Computed values

Task: estimate the DFT (PBEsol) result for cubic SnCuNi$_2$ (No. 225) (+4.5% [110]/[001] shear strain).
Answer: density of states N(E) averaged over approximately E$_F$ ± 0.2 eV 0.538 states/eV per atom, average electron speed at the Fermi level 6.169 10⁵ m/s, elastic strain energy 8.037 meV atom⁻¹ and stress in shear 4.495 GPa

Q: What does r2SCAN meta-GGA give for tetragonal Cu$_2$CaP$_4$ (No. 139)?
A: The density of states N(E) averaged over approximately E$_F$ ± 0.2 eV is 0.308 states/eV per atom.

Task: estimate the r2SCAN meta-GGA result for Ca4CdSn2 (R-3m) (on the lattice of Ca4ZnSn2).
Answer: density of states N(E) averaged over approximately E$_F$ ± 0.2 eV 0.174 states/eV per atom

Task: estimate the DFT (PBEsol) result for Hf3Co2NiSi3 (P3m1).
Answer: density of states N(E) averaged over approximately E$_F$ ± 0.2 eV 0.349 states/eV per atom, Voigt–Reuss–Hill shear modulus 68.22 GPa, E$_{VRH}$ 178.3 GPa, elastic tensor component C$_{11}$ 235.3 GPa, elastic tensor component C$_{12}$ 112.9 GPa and elastic tensor component C$_{13}$ 118.8 GPa

Q: What does LAK give for tetragonal Pd$_5$MgTe (No. 123)?
A: The density of states N(E) averaged over approximately E$_F$ ± 0.2 eV is 0.312 states/eV per atom.

Q: What does DFT (PBEsol) give for Gd2Pd6In (P-3m1) (+1.5% uniaxial strain along [0001]) (remark: doubtful)?
A: The density of states N(E) averaged over approximately E$_F$ ± 0.2 eV is 0.387 states/eV per atom.

Q: What does HSE06 hybrid DFT give for tetragonal CdZnGe$_2$Bi$_4$ (No. 82) (biaxially strained by -4.5% in the (001) plane, cell otherwise fixed)?
A: The density of states N(E) averaged over approximately E$_F$ ± 0.2 eV is 0.026 states/eV per atom, the elastic strain energy is 42.76 meV atom⁻¹ and the ⟨σ$_∥$⟩ (tension positive) is -5.095 GPa.

Q: What does v2-sregTM give for rhombohedral BiTaK$_2$Se$_6$ (No. 146) (remark: doubtful: the cells may differ in a second way, such as a distortion that only some of them made, so their differences needn't come from the stated change)?
A: The density of states N(E) averaged over approximately E$_F$ ± 0.2 eV is 0.583 states/eV per atom.

Q: What does r²SCAN+D3(BJ) give for BaSrZnAl (R3m)?
A: The density of states N(E) averaged over approximately E$_F$ ± 0.2 eV is 1.028 states/eV per atom and the average electron speed at the Fermi level is 2.533 10⁵ m/s.

Q: What does r2SCAN meta-GGA give for trigonal Y$_2$LaNC$_2$ (No. 164) ((0001) in-plane biaxial strain of +1%)?
A: The density of states N(E) averaged over approximately E$_F$ ± 0.2 eV is 1.055 states/eV per atom, the elastic strain energy is 2.628 meV atom⁻¹ and the ⟨σ$_∥$⟩ (tension positive) is 2.330 GPa.

Q: What does HSE06 hybrid DFT give for a (001) slab of orthorhombic Al$_5$Pd$_6$ (No. 71) (6.4 Å thick film) (remark: doubtful)?
A: The density of states N(E) averaged over approximately E$_F$ ± 0.2 eV is 0.322 states/eV per atom.

Task: estimate the r2SCAN meta-GGA result for orthorhombic Rh$_5$W$_3$ (No. 38) (under 6 GPa pressure).
Answer: density of states N(E) averaged over approximately E$_F$ ± 0.2 eV 0.748 states/eV per atom

Task: estimate the vdW-DF-C09 result for Ir2CoPt (P4mm).
Answer: density of states N(E) averaged over approximately E$_F$ ± 0.2 eV 1.139 states/eV per atom, average electron speed at the Fermi level 3.801 10⁵ m/s, electron spin polarization in an energy window around E$_F$ -15.77 % and max. atomic spin moment m$_s$ 1.352 Bohr magnetons

Q: What does DFT (PBEsol) give for cubic CuAuLaCa (No. 216)?
A: The density of states N(E) averaged over approximately E$_F$ ± 0.2 eV is 0.689 states/eV per atom, the average electron speed at the Fermi level is 4.619 10⁵ m/s, the Voigt–Reuss–Hill shear modulus is 24.50 GPa, the E$_{VRH}$ is 65.00 GPa, the elastic tensor component C$_{11}$ is 91.12 GPa and the elastic tensor component C$_{12}$ is 48.21 GPa.

Q: What does HSE06 hybrid DFT give for tetragonal InTiY$_2$N (No. 123)?
A: The density of states N(E) averaged over approximately E$_F$ ± 0.2 eV is 0.270 states/eV per atom, the electron spin polarization in an energy window around E$_F$ is 23.22 % and the max. atomic spin moment m$_s$ is 0.991 Bohr magnetons.

Q: What does r²SCAN+rVV10 give for 1T-titanium diselenide (No. 164) (-0.75% [11$\bar{2}$0] uniaxial strain)?
A: The density of states N(E) averaged over approximately E$_F$ ± 0.2 eV is 0.235 states/eV per atom and the average electron speed at the Fermi level is 3.389 10⁵ m/s.

Task: estimate the MS-PBEl result for a (110) slab of orthorhombic Sn$_4$Rh (No. 68) (11.1 Å thick film).
Answer: density of states N(E) averaged over approximately E$_F$ ± 0.2 eV 0.399 states/eV per atom

Q: What does DFT-LDA give for rhombohedral Ni$_3$Eu (No. 166)?
A: The density of states N(E) averaged over approximately E$_F$ ± 0.2 eV is 3.236 states/eV per atom, the average electron speed at the Fermi level is 0.936 10⁵ m/s, the electron spin polarization in an energy window around E$_F$ is 73.08 % and the max. atomic spin moment m$_s$ is 6.560 Bohr magnetons.

Task: estimate the HSE06 hybrid DFT result for Mo3RhAl4 (Cmmm) (on the lattice of Ru3RhAl4).
Answer: density of states N(E) averaged over approximately E$_F$ ± 0.2 eV 0.432 states/eV per atom

Task: estimate the DFT-LDA result for tetragonal SnZn$_3$Co$_4$ (No. 139) (constrained to the Rh$_4$Zn$_3$Sn lattice).
Answer: density of states N(E) averaged over approximately E$_F$ ± 0.2 eV 0.884 states/eV per atom

Q: What does rev-vdW-DF2 give for orthorhombic PtNO$_2$F$_6$ (No. 65)?
A: The density of states N(E) averaged over approximately E$_F$ ± 0.2 eV is 0.708 states/eV per atom, the electron spin polarization in an energy window around E$_F$ is -71.43 % and the max. atomic spin moment m$_s$ is 0.454 Bohr magnetons.

Q: What does r2SCAN meta-GGA give for a (100) slab of tetragonal Cr$_7$V (No. 139) (10.0 Å thick film)?
A: The density of states N(E) averaged over approximately E$_F$ ± 0.2 eV is 0.797 states/eV per atom.

Task: estimate the DFT (PBEsol) result for rhombohedral Pt$_7$Ag (No. 166) (under 2.5 GPa pressure).
Answer: density of states N(E) averaged over approximately E$_F$ ± 0.2 eV 1.526 states/eV per atom

Task: estimate the DFT-LDA result for orthorhombic ordered ScSe$_{0.2}$S$_{0.8}$ (No. 71).
Answer: density of states N(E) averaged over approximately E$_F$ ± 0.2 eV 0.505 states/eV per atom